Computed values

At the learned potential, on a structure that it relaxed and DFT didn't level, the (301) facet of Ta8Ru (I4/mmm, no. 139) (slab: large) shows an adsorption energy of H by a learned potential, on a structure that it relaxed and DFT didn't of -1.07 eV, an adsorption energy of N by a learned potential, on a structure that it relaxed and DFT didn't of -3.20 eV and an adsorption energy of H less that of N by a learned potential, on a structure that it relaxed and DFT didn't of 2.131 eV.